First-principles data

[GGA-PBEsol] Cu3Au-type Ir3Sc: unit cell volume (Z = 1) = 59.29 Å³
[GGA-PBEsol] L11 CuPt [#166]: unit cell volume (hexagonal axes) = 80.76 Å³, number of atoms in the cell = 6, volume per atom = 13.46 Å³
[GGA-PBEsol] defect zinc-blende Si3P4: cell volume = 127.4 Å³, number of atoms in the cell = 7
[HSE] rhombohedral cadmium sulfide (CdS) [#160]: unit cell volume (hexagonal axes) = 458.9 Å³, number of atoms in the cell = 18
[LDA] indium phosphide (InP): cell volume = 197.0 Å³, number of atoms in the cell = 8
[HSE06+D3(BJ)] monoclinic gallium selenide (Ga2Se5) [#12]: unit cell volume = 327.5 Å³, number of atoms in the cell = 14
[r2SCAN+rVV10] SnSb2Se3S [P21/m]: volume of the conventional unit cell = 383.2 Å³, number of atoms in the cell = 14, volume per atom = 27.37 Å³
[optPBE-vdW] rhombohedral indium gallium aluminum phosphide (InGa3AlP5) [#160]: unit cell volume (hexagonal axes) = 664.7 Å³, number of formula units Z = 3, volume per atom = 22.16 Å³
[r2SCAN+U] alpha-VNaO3: unit-cell volume = 554.4 Å³, number of atoms in the cell = 40, volume per atom = 13.86 Å³
[r²SCAN] orthorhombic CaBaSiSe2S2 [#62]: unit cell volume = 799.1 Å³, number of atoms in the cell = 28
[AM05] tetragonal Ru-Cu-Al compound RuCu2Al3 [#123]: volume of the conventional unit cell = 78.15 Å³, number of formula units Z = 1
[r²SCAN] tetragonal Ni-Rh-Ir compound NiRh12Ir3 [#123]: volume of the conventional unit cell = 218.4 Å³, number of atoms in the cell = 16, volume per atom = 13.65 Å³
[r²SCAN] orthorhombic Hf-Ta-Nb compound HfTa5Nb6 [#71]: volume of the unit cell (24 atoms) = 439.9 Å³
[GGA-PBEsol] cubic BiFeSrPbO6 [#216] (remark: not the ground state): unit cell volume (Z = 4) = 536.9 Å³
[MACE-MPA-0 (machine-learned potential)] Ga2TaNbO8 [I-4m2]: cell volume V (24 atoms) = 273.4 Å³
[r²SCAN] Y3Mg3Rh2Ag [P-62m]: cell volume V = 192.8 Å³, number of atoms in the cell = 9, volume per atom = 21.42 Å³
[r²SCAN] hexagonal thulium niobium boride (TmNb2B6) [#191]: unit cell volume (Z = 1) = 88.20 Å³, volume per atom = 9.800 Å³
[GGA-PBE] BiRuTi2O6 [R3]: conventional cell volume (hexagonal axes, Z = 3) = 352.5 Å³
[HISS] tetragonal BaSr3AsBiO [#107]: unit cell volume (Z = 2) = 430.3 Å³, volume per atom = 30.74 Å³
[r2SCAN+U+rVV10] rhombohedral cesium manganese bromide (CsMnBr3) [#166]: unit cell volume (hexagonal axes, Z = 9) = 1435 Å³
[PET-OMat-S (machine-learned potential)] tetragonal Ti-Fe-Al compound TiFe2Al [#123]: unit cell volume (4 atoms) = 49.70 Å³
[MACE-MPA-0 (machine-learned potential)] LiCo6B4 [P-6m2]: unit-cell volume = 97.08 Å³, number of formula units Z = 1, volume per atom = 8.826 Å³
[r²SCAN] triclinic iron aluminum silicide (Fe2Al2Si3) [#2]: volume of the conventional unit cell (14 atoms) = 202.6 Å³
[GGA-PBE] tetragonal strontium titanium tin oxide (Sr2TiSnO6) [#123]: unit cell volume (10 atoms) = 130.4 Å³
[r²SCAN] tetragonal strontium rhenium germanide (SrRe2Ge2) [#139]: cell volume V = 192.5 Å³, number of formula units Z = 2
[GGA-PBE] YHO2 [Pmn21]: volume of the unit cell = 93.91 Å³, number of atoms in the cell = 8, volume per atom = 11.74 Å³
[rev-vdW-DF2] cubic ruthenium titanium silicide (Ru2TiSi) [#225]: unit cell volume = 213.0 Å³, number of formula units Z = 4
[GGA-PBEsol] AlIn3S4 [Cc]: unit cell volume = 717.3 Å³, number of formula units Z = 4, volume per atom = 22.42 Å³
[r2SCAN+D4] Ga3PO7 [R3m]: conventional cell volume (hexagonal axes) = 361.6 Å³, number of atoms in the cell = 33
[r²SCAN] Fe2RhSi [F-43m]: conventional cell volume (Z = 4) = 192.0 Å³
[r²SCAN] Ta4VGe3 [I4/mcm]: cell volume (32 atoms) = 507.2 Å³
[r2SCAN+SOC] trigonal hafnium niobium aluminum carbide (Hf3NbAl2C2) [#156]: unit cell volume (8 atoms) = 127.5 Å³, volume per atom = 15.94 Å³